* F6HfMg [No. 225]: DFT (LDA) G_H 40.61 GPa, VRH-averaged elastic modulus E 106.3 GPa, C11 246.5 GPa, C12 16.12 GPa, C44 16.58 GPa
* As4NiPt [No. 14]: SevenNet-l3i5 (machine-learned potential) G_H 43.50 GPa, VRH-averaged elastic modulus E 117.1 GPa, Γ-point frequency of the computational cell's topmost phonon branch 246.1 cm⁻¹, mixing energy relative to PtAs2 and NiAs2 in the Pa-3 structure 2.356 meV atom⁻¹, isotropic Poisson ratio (VRH) 0.346, polycrystalline longitudinal elastic wave velocity v_l 4.587 km s⁻¹
* As2Cu2LiNa3 [No. 6]: PET-MAD-S 1.6 (machine-learned potential) G_H 17.78 GPa, VRH-averaged elastic modulus E 45.03 GPa, Γ-point frequency of the computational cell's topmost phonon branch 295.9 cm⁻¹, mixing energy relative to Na2CuAs and Li2CuAs in the Cmcm structure 18.79 meV atom⁻¹, isotropic Poisson ratio (VRH) 0.266, polycrystalline longitudinal elastic wave velocity v_l 3.860 km s⁻¹
* CoF6GaIn [No. 5]: hybrid DFT (HSE06) G_H 9.55 GPa, VRH-averaged elastic modulus E 26.34 GPa, isotropic Poisson ratio (VRH) 0.379, polycrystalline longitudinal elastic wave velocity v_l 3.507 km s⁻¹, speed of sound (shear waves, polycrystal) 1.548 km s⁻¹, Θ_D (elastic) 204.1 K
* As3SbSe6 [No. 26]: PET-OMat-S+D3(BJ) (machine-learned potential) G_H 9.98 GPa, VRH-averaged elastic modulus E 26.68 GPa, Γ-point frequency of the computational cell's topmost phonon branch 252.5 cm⁻¹, mixing energy relative to Sb2Se3 and As2Se3 in the Pnma structure 7.383 meV atom⁻¹, isotropic Poisson ratio (VRH) 0.337
* Sr2Si3Ge [Pmm2]: PET-OMat-S (machine-learned potential) G_H 17.06 GPa, VRH-averaged elastic modulus E 45.20 GPa, isotropic Poisson ratio (VRH) 0.325, polycrystalline longitudinal elastic wave velocity v_l 4.156 km s⁻¹, speed of sound (shear waves, polycrystal) 2.117 km s⁻¹, Θ_D (elastic) 244.3 K
* GaIn3As2BiSb [Cm]: PET-OMat-S (machine-learned potential) G_H 21.32 GPa, VRH-averaged elastic modulus E 54.47 GPa, isotropic Poisson ratio (VRH) 0.278, polycrystalline longitudinal elastic wave velocity v_l 3.465 km s⁻¹, speed of sound (shear waves, polycrystal) 1.923 km s⁻¹, Θ_D (elastic) 200.4 K
* Cu3GaPd4 [No. 65], Cmmm ordering, 42% unlike pairs: PET-MAD-S 1.6 (machine-learned potential) G_H 37.44 GPa, VRH-averaged elastic modulus E 103.0 GPa, Γ-point frequency of the computational cell's topmost phonon branch 229.1 cm⁻¹, ΔE relative to the I4/mmm configuration 4.361 meV atom⁻¹, isotropic Poisson ratio (VRH) 0.376, polycrystalline longitudinal elastic wave velocity v_l 4.213 km s⁻¹